* Rb₂KTlCl₄ [P2/m]: DFT-PBEsol cell volume V 264.1 Å³, number of atoms in the cell 8, volume per atom 33.02 Å³
* Co₆Zn₂CN [P4/mmm]: DFT-r2SCAN cell volume V 103.0 Å³, number of atoms in the cell 10, volume per atom 10.30 Å³
* Sn₂MoS₃Te₃ [P3m1]: optB88-vdW cell volume V 238.7 Å³, number of atoms in the cell 9, volume per atom 26.53 Å³
* RbNbS₂ [P6̄m2]: DFT-r2SCAN cell volume V (4 atoms) 84.77 Å³
* CaCu5-type lanthanum pentanickel: LAK cell volume V 89.76 Å³, number of formula units Z 1
* Ag₂TaAsO₆ [R3̄]: DFT-r2SCAN cell volume V (hexagonal axes) 328.4 Å³, number of formula units Z 3, volume per atom 10.95 Å³
* Y₆TeO₁₂ [R3̄]: DFT-r2SCAN cell volume V (hexagonal axes, 57 atoms) 774.1 Å³
* Hf₄Fe₃Pd [Pmmm]: DFT-r2SCAN cell volume V 130.9 Å³, number of formula units Z 1, volume per atom 16.36 Å³
* NaRhTe₂ [P3̄m1]: revM06 cell volume V (4 atoms) 99.85 Å³
* BaAg2Si2 [I4/mmm]: HSE12s+SOC cell volume V 219.6 Å³, number of formula units Z 2, volume per atom 21.96 Å³
* ScTe₅ [P1̄]: DFT-r2SCAN cell volume V (12 atoms) 422.0 Å³, volume per atom 35.17 Å³
* Pt₅Ag [P4/mmm]: EAM (force field) cell volume V 91.24 Å³, number of atoms in the cell 6
* BiRe2O6 [C2/c]: DFT-r2SCAN cell volume V 438.5 Å³, number of formula units Z 4
* BaNd₂Mn₂O₇ [I4/mmm]: r2SCAN+U cell volume V (Z = 2) 313.9 Å³
* Al₂MoSe₄ [R3̄]: r2SCAN+rVV10 cell volume V (hexagonal axes, 126 atoms) 3232 Å³
* GaAl₂Sb₃ [P3m1]: DFT-PBEsol cell volume V (Z = 2) 348.9 Å³